Calculated properties

Formula	Space group	Method	Result
TaRu	P4/mmm	r²SCAN	DOS at the Fermi level (SOC included) 0.91 per eV per atom; cohesive energy with SOC 7.17 eV/atom
FeRuIr₂	P4/mmm	r²SCAN	DOS at the Fermi level (SOC included) 0.72 per eV per atom; cohesive energy with SOC 5.95 eV/atom
CaPtP	P-6m2	r²SCAN	DOS at the Fermi level (SOC included) 0.43 per eV per atom; cohesive energy with SOC 4.78 eV/atom
SrIr2B2	Fddd	r²SCAN	DOS at the Fermi level (SOC included) 0.17 per eV per atom
Sr3Pt2Zn9	Immm	r²SCAN	DOS at the Fermi level (SOC included) 0.39 per eV per atom
La5Au2O2	Fmmm	r2SCAN+rVV10	DOS at the Fermi level (SOC included) 0.59 per eV per atom
SrAgMnTe3	P21/m	r2SCAN+rVV10	DOS at the Fermi level (SOC included) 0.50 per eV per atom
NdPt₂Ge₂	I4/mmm	r²SCAN	DOS at the Fermi level (SOC included) 0.51 per eV per atom
La₄MgSn₁₂	Im-3m	r²SCAN	DOS at the Fermi level (SOC included) 0.43 per eV per atom
Hf2WPd	P4/mmm	r²SCAN	DOS at the Fermi level (SOC included) 0.63 per eV per atom
Ba₂Sr₃Bi₃	P6₃/mcm	r2SCAN+rVV10	DOS at the Fermi level (SOC included) 0.12 per eV per atom
LaSn₂Sb	P4/mmm	r2SCAN+rVV10	DOS at the Fermi level (SOC included) 0.56 per eV per atom
La₂BiTe	I4₁/amd	r2SCAN+rVV10	DOS at the Fermi level (SOC included) 0.48 per eV per atom
TaVB₄	P6/mmm	r²SCAN	DOS at the Fermi level (SOC included) 0.35 per eV per atom; cohesive energy with SOC 6.88 eV/atom
Sc₂RuSn₂	C2/m	r²SCAN	DOS at the Fermi level (SOC included) 0.45 per eV per atom
La₂AuZn₄Ge₃	P-4m2	r²SCAN	DOS at the Fermi level (SOC included) 0.19 per eV per atom